Simulation summary

When F$_\text{O}$ in ZnSeO$_{3}$ (Pnma) (Wyckoff position 8d at (0.19, 0.08, 0.37)) is calculated with r2SCAN with HSE06 band edges, the unpaired electron number in the q = +1 state is 0.00, the unpaired electron number in the q = 0 state is 1 and the unpaired electron number in the q = -1 state is 0.00.
We ran r2SCAN with HSE06 band edges on Cl$_\text{O}$ in La$_{3}$InO$_{6}$ (Cmc2$_{1}$) (Wyckoff position 4a (0, 0.47, 0.73)) and found that its unpaired electron number in the q = +1 state is 0.00, its unpaired electron number in the q = 0 state is 1 and its unpaired electron number in the q = -1 state is 0.00.
We ran r2SCAN with HSE06 band edges on interstitial O in Sr2SnO4 (Cmce) (remark: further charges may be stable) and found that its unpaired electron number in the q = +1 state is 1, its unpaired electron number in the q = 0 state is 0.00 and its unpaired electron number in the q = -2 state is 0.00.
We ran r2SCAN with HSE06 band edges on H$_\text{i}$ in wolframite-type MgMoO$_{4}$ (remark: further charges may be stable) and found that its unpaired electron number in the q = +1 state is 0.00 and its unpaired electron number in the q = 0 state is 1.
When Co on Al's site in La4Al2O9 (P21/c) (site 4e at 0.15 0.19 0.62) is calculated with r2SCAN with HSE06 band edges, the unpaired electron number in the q = +1 state is 5, the unpaired electron number in the q = 0 state is 4, the unpaired electron number in the q = -1 state is 3, the unpaired electron number in the q = -2 state is 2 and the unpaired electron number in the q = -3 state is 1.
When Li on Zn's site in Sr9Cu2Zn4O14 (C2/m) (site 4i at 0.39 0 0.8) is calculated with r2SCAN with HSE06 band edges (remark: further charges may be stable), the unpaired electron number in the q = 0 state is 1 and the unpaired electron number in the q = -1 state is 0.00.
When W vacancy in YWB4 (Pbam) is calculated with r2SCAN with HSE06 band edges (remark: further charges may be stable), the unpaired electron number in the q = -1 state is 1 and the unpaired electron number in the q = -2 state is 0.00.
We ran r2SCAN with HSE06 band edges on C$_\text{N}$ in Sr$_{3}$P$_{6}$O$_{6}$N$_{8}$ (P$\bar{3}$) (Wyckoff position 2d (1/3, 2/3, 0.58)) (remark: further charges may be stable) and found that its unpaired electron number in the q = 0 state is 1 and its unpaired electron number in the q = -1 state is 0.00.
We ran r2SCAN with HSE06 band edges on Al on C's site in SiC (P3m1) (site 1c at 2/3 1/3 0.95) and found that its unpaired electron number in the q = +2 state is 3, its unpaired electron number in the q = +1 state is 2, its unpaired electron number in the q = 0 state is 1 and its unpaired electron number in the q = -1 state is 0.00.
We ran r2SCAN with HSE06 band edges on v$_\text{Be}$ in Be$_{2}$SeS (I$\bar{4}$2d) (remark: further charges may be stable) and found that its unpaired electron number in the q = -1 state is 1 and its unpaired electron number in the q = -2 state is 0.00.
When interstitial Ge in BeGeN2 (Pna21) is calculated with r2SCAN with HSE06 band edges (remark: further charges may be stable), the unpaired electron number in the q = +4 state is 0.00, the unpaired electron number in the q = +2 state is 0.00, the unpaired electron number in the q = 0 state is 0.00, the unpaired electron number in the q = -1 state is 1 and the unpaired electron number in the q = -3 state is 1.
When v$_\text{Ba}$ in BaAg$_{2}$PdF$_{6}$ (C2/m) is calculated with r2SCAN with HSE06 band edges, the unpaired electron number in the q = 0 state is 2, the unpaired electron number in the q = -1 state is 1 and the unpaired electron number in the q = -2 state is 0.00.